Calculated properties

orthorhombic CaTh(PO₄)₂ (space group Pnma) / an estimate of Ce³⁺'s light (r2SCAN+U ΔSCF and a learned potential's force constants, scaled to measurement) / estimated Eem (Ce³⁺, 5d→4f) 3.98 eV
Li4Sr3Si2N6 (space group C2/m) / an estimate of Ce³⁺'s light (r2SCAN+U ΔSCF and a learned potential's force constants, scaled to measurement) / estimated Eem (Ce³⁺, 5d→4f) 2.02 eV